Computed values

crystal & space group & system & theory & result \\
\hline
D022 VAl3 & I4/mmm & - & DFT (LDA) & lowest optical phonon at the zone centre (negative if imaginary) 223.9 cm⁻¹ \\
hafnium monosulfide & I4$_{1}$md & biaxially strained by -3% in the (001) plane, cell otherwise fixed & BEEF-vdW & lowest optical phonon at the zone centre (negative if imaginary) 131.0 cm⁻¹ \\
Pd3ZnO6 & Cmmm & - & DFT-r2SCAN & lowest optical phonon at the zone centre (negative if imaginary) 92.03 cm⁻¹; mean lattice thermal conductivity at 300 K 16.16 W/(m K); mean lattice thermal conductivity at 300 K with a single isotope of each element 16.71 W/(m K) \\
indium vanadate & Pnc2 & - & DFT-r2SCAN & lowest optical phonon at the zone centre (negative if imaginary) 122.1 cm⁻¹; mean lattice thermal conductivity at 300 K 5.882 W/(m K); mean lattice thermal conductivity at 300 K with a single isotope of each element 5.886 W/(m K) \\